At the SG4 level, CuNiTa (P-6m2, hexagonal) shows a resistivity times mean free path, ρλ (in the basal plane) of 8.749 10⁻¹⁶ Ω m² and a resistivity times mean free path, ρλ (along c) of 6.436 10⁻¹⁶ Ω m².
According to DFT (PBEsol), ZnVGe (P4/nmm) has a resistivity times mean free path, ρλ (in the basal plane) of 11.52 10⁻¹⁶ Ω m², a resistivity times mean free path, ρλ (along c) of 28.93 10⁻¹⁶ Ω m² and a Poisson's ratio (Hill average) of 0.326.
At the r2SCAN meta-GGA level, InAu2Ca (P4/mmm, tetragonal) shows a resistivity times mean free path, ρλ (in the basal plane) of 12.18 10⁻¹⁶ Ω m² and a resistivity times mean free path, ρλ (along c) of 8.590 10⁻¹⁶ Ω m².
At the r2SCAN meta-GGA level, PtGe (R-3m, rhombohedral) shows a resistivity times mean free path, ρλ (in the basal plane) of 9.123 10⁻¹⁶ Ω m² and a resistivity times mean free path, ρλ (along c) of 9.692 10⁻¹⁶ Ω m².
According to DFT (PBEsol), Mo2NbC2 (R-3m, rhombohedral) has a resistivity times mean free path, ρλ (in the basal plane) of 7.391 10⁻¹⁶ Ω m², a resistivity times mean free path, ρλ (along c) of 12.05 10⁻¹⁶ Ω m², a Poisson's ratio (Hill average) of 0.304, a longitudinal speed of sound in a polycrystal of 7.371 km/s, a transverse speed of sound in a polycrystal of 3.910 km/s and an elastic Debye temperature of 572.0 K.
According to DFT (PBEsol), KPd2P2 (I4/mmm) has a resistivity times mean free path, ρλ (in the basal plane) of 8.907 10⁻¹⁶ Ω m², a resistivity times mean free path, ρλ (along c) of 166.2 10⁻¹⁶ Ω m², a Poisson's ratio (Hill average) of 0.227, a longitudinal speed of sound in a polycrystal of 3.551 km/s, a transverse speed of sound in a polycrystal of 2.109 km/s and an elastic Debye temperature of 253.6 K.
According to DFT (PBEsol), BaCaIrGa (R3m) has a resistivity times mean free path, ρλ (in the basal plane) of 31.93 10⁻¹⁶ Ω m², a resistivity times mean free path, ρλ (along c) of 37.25 10⁻¹⁶ Ω m², a Poisson's ratio (Hill average) of 0.359, a longitudinal speed of sound in a polycrystal of 2.519 km/s, a transverse speed of sound in a polycrystal of 1.180 km/s and an elastic Debye temperature of 125.5 K.